| Crystal | Space group | Method | Electron effective mass [m_e] |
|---|---|---|---|
| Ga4GeSb2Te | I-42m | HSE06 | 0.04 |
| Rb2IrCl4F2 | C2/m | r²SCAN+rVV10 | 7.30 |